Computed values

Ag2GaAl6 [C2/m, monoclinic], neutral O_i, 27-atom supercell, referenced to the pure elements
functional: DFT-PBEsol
formation energy: -3.43 eV

Cu2PdSn [Pmn21, orthorhombic], neutral V_Sn, 32-atom supercell, referenced to the pure elements
functional: PET-MAD-S 1.6 (machine-learned potential)
formation energy: 1.87 eV

CaTi5O11 [Pnma], neutral Ca vacancy, Ca-rich
functional: DFT-r2SCAN
formation energy: 9.53 eV

La3Sc2Ge3 [P63/mcm, hexagonal], neutral Ge_Sc, 32-atom supercell, referenced to the pure elements
functional: DFT-HSE06
remark: doubtful: it includes the strain energy of another functional's geometry
formation energy: 0.55 eV

ordered Ge0.125Si0.875 [P2/c, monoclinic], neutral Ge_i, 32-atom supercell, Si-rich conditions
functional: MS0
remark: doubtful: it includes the strain energy of another functional's geometry
formation energy: 4.10 eV

YbBi2O4I [P4/mmm, tetragonal], neutral V_Bi, 32-atom supercell, referenced to the pure elements
functional: PBEsol+D3(BJ)
remark: doubtful: it includes the strain energy of another functional's geometry
formation energy: 7.81 eV

Ru3Sn7 [Im-3m, cubic], neutral V_Sn, Wyckoff site 16f, x = 0.16, y = 0.16, z = 0.16, Sn-rich chemical potential
functional: DFT-r2SCAN
formation energy: 2.30 eV

Bi4W2TeO15 [C2/c], neutral O vacancy, O-rich
functional: r²SCANh
formation energy: 1.64 eV

Li2AgMnCl6 [P1, triclinic], neutral Cl_i, 30-atom supercell, referenced to the pure elements
functional: r²SCAN+rVV10
remark: doubtful: it includes the strain energy of another functional's geometry
formation energy: 1.37 eV